First-principles data

| Crystal | Space group | Case | Theory | Result |
|---|---|---|---|---|
| K2Hf(BO3)2 | R-3m | - | DFT (r2SCAN) | average atomic basin volume of potassium from Bader analysis 17.5 Å^3; average atomic basin volume of hafnium from Bader analysis 9.9 Å^3; average atomic basin volume of boron from Bader analysis 1.6 Å^3; average atomic basin volume of oxygen from Bader analysis 15.3 Å^3 |
| SrCu₈P₄ | I4/m | - | DFT (r2SCAN) | absorption cross section per particle volume (C_abs/V) for a small sphere immersed in water, 400 to 700 nm 13 μm²/μm³; absorption cross section per particle volume (C_abs/V) for a small sphere immersed in water, 700 to 1350 nm 8.4 μm²/μm³ |
| Hf2N | I41/amd | - | SCAN+rVV10 | theoretical E_gap 0.0 eV |
| Ca2Mg3CdSb4 | Cm | - | DFT (PBEsol) | formation energy from the elements -0.7 eV/atom |
| RbBa2AcF8 | I-4m2 | - | DFT (r2SCAN) | E above hull 11 meV/atom; E_coh 5.38 eV/atom; calculated density 5.21 g/cc; ΔHf (incl. SOC) -4.096 eV/atom |
| Ra₂SrPo₃ (101̄0) surface | P3̄m1 | slab thickness = 17.4 Å | DFT (r2SCAN) | surface electron affinity χ 3.2 eV |
| SrPdCuGe2 | I-4m2 | - | MACE-MPA-0 (machine-learned potential) | elastic constant C44 33.40 GPa; Poisson's ratio (Voigt–Reuss–Hill average) 0.313; longitudinal acoustic velocity (polycrystalline average) 3.974 km s⁻¹; polycrystalline transverse sound velocity 2.074 km s⁻¹; Debye temperature ΘD from the average sound velocity 255.3 K |
| Y₃Fe₈Co | R3̄m | - | DFT (r2SCAN) | compression modulus 114 GPa |